Calculated properties

We ran r2SCAN+rVV10 shifted to the HSE06 gap on C7H6AgN5 [P2_1/c, monoclinic] and found that its energy at which direct absorption first reaches 1 per micrometre is 3.87 eV, its calculated absorption edge offset above E_g is 0.00 eV, its energy at which direct absorption first reaches 10 per micrometre is 3.92 eV, its optical absorption coefficient for vertical transitions at a wavelength of 589 nm is 0.00 per μm and its ideal solar cell efficiency η (thickness L = 0.5 μm, direct absorption) is 0.1 %. We ran r2SCAN shifted to the HSE06 gap on Y2SiO4S [Pbcm] and found that its energy at which direct absorption first reaches 1 per micrometre is 3.73 eV, its calculated absorption edge offset above E_g is 0.03 eV, its energy at which direct absorption first reaches 10 per micrometre is 3.93 eV, its optical absorption coefficient for vertical transitions at a wavelength of 589 nm is 0.00 per μm and its ideal solar cell efficiency η (thickness L = 0.5 μm, direct absorption) is 0.4 %.